First-principles data

Ru3 Sn7 [Im-3m], Ag-for-Sn substitution (7-fold site), 1/28 substitution
functional: r2SCAN+D3(BJ)-ATM
remark: doubtful
substitution energy: 1.81 eV

Sn1 Zr8 [I4/mmm]
functional: DFT-r2SCAN
bulk modulus: 98 GPa